First-principles data

| Crystal | Symmetry | Theory | Result |
|---|---|---|---|
| Al1 Ga2 In2 Sb5 | C2 | PET-OMat-S+D3(BJ) (machine-learned potential) | volume of the unit cell (40 atoms) 1250 Å³ |
| NH4RbCd2F6 | Pmn21 | r2SCAN+rVV10 | volume of the unit cell (28 atoms) 334.3 Å³ |
| Ge3Pb2C3 | P3m1 | PET-OMat-S (machine-learned potential) | volume of the unit cell 140.8 Å³; number of atoms in the cell 8 |
| Fe5 Na3 O9 | P1̄ | r2SCAN+U | volume of the unit cell (34 atoms) 369.2 Å³ |
| hcp Li | P63/mmc | BLYP | volume of the unit cell (2 atoms) 39.84 Å³ |
| Al4 Ba1 O8 Pb1 | Pm | HSE06 | volume of the unit cell (14 atoms) 205.2 Å³ |
| Br1 In1 Se1 | P3m1 | vdW-DF3-opt1 | volume of the unit cell 83.47 Å³; number of formula units Z 1 |
| Al3 As1 Ga1 N3 | Amm2 | GGA-PBEsol | volume of the unit cell (16 atoms) 210.2 Å³ |